Simulation summary

We ran r2SCAN on CuIn₃Zr₂ (Cm, No. 8) and found that its energy above the convex hull is 81 meV per atom, its cohesive energy per atom is 4.03 eV atom⁻¹, its electronic density of states at the Fermi level N(EF) is 0.27 per eV per atom, its band-structure Sommerfeld coefficient γ_band is 3.78 mJ/(mol K²) and its D_calc is 7.97 g/cc.